Computed values

| compound | symmetry | theory | result |
|---|---|---|---|
| Sr<sub>16</sub>Cu<sub>7</sub>NiO<sub>28</sub> | P1 | r2SCAN+U | cell volume 720.7 Å³; number of atoms in the cell 52 |
| NaLa<sub>2</sub>NbO<sub>6</sub> | P2<sub>1</sub>/c | DFT-HSE06 | cell volume 277.0 Å³; number of atoms in the cell 20 |
| LaCuNiGe2 | I-4m2 | PET-OMat-S (machine-learned potential) | cell volume (Z = 2) 178.9 Å³; volume per atom 17.89 Å³ |
| SnBrI | Pnma | rVV10 | cell volume 416.4 Å³; number of formula units Z 4; volume per atom 34.70 Å³ |
| Ni<sub>5</sub>RuAl<sub>3</sub>Te | P4/nmm | DFT-HSE06 | cell volume 297.6 Å³; number of atoms in the cell 20 |
| CsBaAs | P4/nmm | DFT-r2SCAN | cell volume (6 atoms) 279.1 Å³ |
| Mg<sub>5</sub>SeTe<sub>4</sub> | I-4m2 | PET-OMat-S+D3(BJ) (machine-learned potential) | cell volume 629.2 Å³; number of formula units Z 2; volume per atom 31.46 Å³ |
| Mg6Al2N | Fm-3m | HSEsol+SOC | cell volume (36 atoms) 645.6 Å³ |
| B20 OsSi | - | LAK | cell volume (Z = 4) 109.0 Å³ |
| PbSrTi<sub>2</sub>O<sub>6</sub> | P4/mmm | SevenNet-0+D3(BJ) (machine-learned potential) | cell volume 121.4 Å³; number of formula units Z 1 |
| Mo<sub>6</sub>P<sub>5</sub>Te<sub>2</sub> | R3m | r2SCAN+D4 | cell volume (hexagonal axes) 650.9 Å³; number of atoms in the cell 39; volume per atom 16.69 Å³ |
| CuFeCoSnGe | Pmma | PET-OMat-S (machine-learned potential) | cell volume (10 atoms) 143.7 Å³ |